TaWB2 (tantalum tungsten boride) in No. 5 was studied in PET-OMat-S (machine-learned potential), where its conventional cell volume (Z = 2) equals 87.13 Å³ and its volume per atom equals 10.89 Å³. BeBCN3 in C2221 was studied in r²SCAN, where its conventional cell volume (24 atoms) equals 144.2 Å³ and its volume per atom equals 6.010 Å³. intermetallic YGa in No. 63 was studied in LDA, where its unit-cell volume (Z = 4) equals 179.5 Å³. intermetallic ScFe in No. 221 was studied in HSE, where its cell volume (2 atoms) equals 35.88 Å³. Within r²SCAN, Li7SbO6 in No. 146 is found to have a cell volume V (hexagonal axes, 42 atoms) of 385.1 Å³. Within GGA-PBE, CoNiSi2 (cobalt nickel silicide) in No. 31 is found to have a unit cell volume of 95.68 Å³, a number of formula units Z of 2 and a volume per atom of 11.96 Å³. TaNb5S6 (tantalum niobium sulfide) in No. 162 was studied in HISS, where its unit cell volume equals 181.6 Å³, its number of formula units Z equals 1 and its volume per atom equals 15.13 Å³. Within r²SCAN, gallium monosulfide in No. 12 is found to have a unit cell volume (24 atoms) of 553.0 Å³. Within r2SCAN+rVV10, SrZr2N3 (strontium zirconium nitride) in No. 164 is found to have a cell volume (Z = 1) of 81.24 Å³ and a volume per atom of 13.54 Å³. B1 lanthanum monophosphide was studied in GGA-PBE, where its cell volume V equals 221.7 Å³ and its number of atoms in the cell equals 8. Within LDA, TiVGe2 (titanium vanadium germanide) in No. 25 is found to have a cell volume of 57.77 Å³ and a number of atoms in the cell of 4. Within MS1, CsGaSbH in P3m1 is found to have a volume of the conventional unit cell (Z = 1) of 117.0 Å³. Within PET-MAD-S 1.6 (machine-learned potential), ordered InP0.5As0.5 in No. 115 is found to have a conventional cell volume of 108.2 Å³ and a number of atoms in the cell of 4. Within r²SCAN, intermetallic LaCuZn2 in No. 160 is found to have a volume of the unit cell (hexagonal axes, 12 atoms) of 242.3 Å³. CsRbPt3S4 in Fmm2 was studied in PET-MAD-S 1.6 (machine-learned potential), where its unit-cell volume equals 962.4 Å³, its number of atoms in the cell equals 36 and its volume per atom equals 26.73 Å³. NiAs-type nickel bismuthide was studied in GGA-PBEsol, where its conventional cell volume equals 75.44 Å³ and its number of formula units Z equals 2. CaO6Br in No. 9 was studied in r²SCAN, where its unit cell volume equals 478.7 Å³ and its number of atoms in the cell equals 32. Ho3GeSe2 in No. 71 was studied in r²SCAN, where its unit-cell volume equals 287.4 Å³ and its number of formula units Z equals 2. K2ZrWO6 (potassium zirconium tungsten oxide) in No. 123 was studied in PET-OMat-S (machine-learned potential), where its volume of the conventional unit cell (Z = 1) equals 137.5 Å³ and its volume per atom equals 13.75 Å³. Ag2PtMoTe6 (silver platinum molybdenum telluride) in No. 11 was studied in r2SCAN+rVV10, where its unit-cell volume equals 526.8 Å³, its number of formula units Z equals 2 and its volume per atom equals 26.34 Å³. intermetallic MnCo2Pt3Ni2 in No. 99 was studied in MACE-MPA-0 (machine-learned potential), where its volume of the unit cell equals 105.1 Å³, its number of atoms in the cell equals 8 and its volume per atom equals 13.14 Å³. SbSI in Pnma was studied in r²SCAN, where its volume of the conventional unit cell (Z = 4) equals 382.4 Å³. Li2CdSi (lithium cadmium silicide) in No. 216 was studied in CAM-B3LYP, where its conventional cell volume (Z = 4) equals 253.0 Å³. Pd9MgZn2 in P-3m1 was studied in PET-MAD-S 1.6 (machine-learned potential), where its conventional cell volume equals 176.0 Å³, its number of formula units Z equals 1 and its volume per atom equals 14.67 Å³. Within GGA-PBEsol, Cr3B4 (chromium boride) in No. 71 is found to have a unit-cell volume (Z = 2) of 109.2 Å³. eta-AuSn4 in Ccce was studied in GGA-PBE, where its unit-cell volume equals 522.9 Å³ and its number of atoms in the cell equals 20. intermetallic Li6Pt7Al16 in No. 166 was studied in r²SCAN, where its volume of the unit cell (hexagonal axes, Z = 3) equals 1222 Å³ and its volume per atom equals 14.05 Å³. Within r2SCAN+rVV10, anticotunnite rubidium sulphide is found to have a unit cell volume (Z = 4) of 409.0 Å³. W10O29 (tungsten oxide) in No. 10 was studied in r2SCAN0, where its unit cell volume equals 1055 Å³, its number of atoms in the cell equals 78 and its volume per atom equals 13.52 Å³. Within r²SCAN, Sc3HfN4 (scandium hafnium nitride) in No. 65 is found to have a unit-cell volume of 182.4 Å³ and a number of atoms in the cell of 16. Within r²SCAN, CsNaZn3O4 (cesium sodium zinc oxide) in No. 8 is found to have a cell volume V of 255.2 Å³ and a number of atoms in the cell of 18. Within HSE, LaAsTe in No. 129 is found to have a conventional cell volume (Z = 2) of 169.4 Å³ and a volume per atom of 28.23 Å³.